Crystal & Symmetry & Method & Result \\
\hline
rhombohedral SSe$_{3}$TeZn$_{5}$ & #160 & DFT-PBEsol & unit cell volume (hexagonal axes) 559.5 Å³; number of formula units Z 3; volume per atom 18.65 Å³ \\
orthorhombic Al$_{3}$RhS$_{6}$ & #43 & r2SCAN+D4 & unit cell volume 1411 Å³; number of atoms in the cell 80 \\
rhombohedral Al$_{3}$PtTa$_{2}$ & #166 & rVV10 & unit cell volume (hexagonal axes, Z = 3) 286.7 Å³ \\
MgPd7Sb2 & I4/mmm & DFT (r2SCAN) & unit cell volume (20 atoms) 352.0 Å³; volume per atom 17.60 Å³ \\
tetragonal CoRhTaZn & #119 & r2SCAN-L & unit cell volume 110.5 Å³; number of formula units Z 2 \\
tetragonal Al$_{2}$NP & #115 & DFT-PBE & unit cell volume (Z = 1) 60.29 Å³ \\
GeSi7C2 & Imm2 & PET-OMat-S (machine-learned potential) & unit cell volume (20 atoms) 318.2 Å³ \\
rhombohedral Bi$_{2}$CaO$_{6}$Ti & #146 & DFT (r2SCAN) & unit cell volume (hexagonal axes, 30 atoms) 423.0 Å³ \\
orthorhombic Al$_{3}$RuTaTi & #38 & hybrid DFT (HSE06) & unit cell volume (Z = 2) 183.0 Å³ \\
rhombohedral europium(II) carbodiimide (EuCN$_{2}$) & #166 & r2SCAN+rVV10 & unit cell volume (hexagonal axes) 195.1 Å³; number of atoms in the cell 12 \\
cubic columbium carbide & - & DFT (r2SCAN) & unit cell volume 89.83 Å³; number of atoms in the cell 8 \\
orthorhombic dicalcium stannate (Ca$_{2}$SnO$_{4}$) & #74 & DFT (r2SCAN) & unit cell volume (Z = 4) 409.6 Å³; volume per atom 14.63 Å³ \\
rutile titanium(IV) oxide & #136 & LAK & unit cell volume (Z = 2) 64.14 Å³ \\
orthorhombic AsIn$_{2}$P & #31 & PET-OMat-S (machine-learned potential) & unit cell volume 224.0 Å³; number of formula units Z 2 \\
Au & I4/mmm & DFT-PBEsol & unit cell volume 34.29 Å³; number of atoms in the cell 2 \\
tetragonal Cu$_{2}$O$_{2}$Sr & #141 & DFT-PBEsol & unit cell volume (Z = 4) 287.2 Å³ \\
monoclinic AsIn$_{3}$NSb & #8 & hybrid DFT (HSE06) & unit cell volume (12 atoms) 308.2 Å³ \\
monoclinic niobium monoboride (NbB) & #11 & MS-PBEl & unit cell volume 45.50 Å³; number of formula units Z 2; volume per atom 11.37 Å³ \\
rhombohedral ordered Mg$_{0.5}$Cd$_{0.25}$Zn$_{0.25}$O & #160 & DFT-PBE & unit cell volume (hexagonal axes, 24 atoms) 257.6 Å³ \\
monoclinic O$_{8}$Si$_{3}$Sr$_{2}$ & #14 & r2SCAN0 & unit cell volume 729.6 Å³; number of atoms in the cell 52 \\
triclinic CaCu$_{4}$Mg$_{4}$Sc & #2 & HSE12s & unit cell volume (10 atoms) 205.7 Å³ \\
tetragonal AgF$_{8}$SrZn$_{2}$ & #82 & DFT (r2SCAN) & unit cell volume (Z = 2) 320.6 Å³ \\
monoclinic BaSe$_{3}$Si & #12 & r2SCAN+rVV10 & unit cell volume (Z = 4) 566.0 Å³ \\
rock-salt titanium(IV) carbide & - & LAK & unit cell volume 82.98 Å³; number of atoms in the cell 8 \\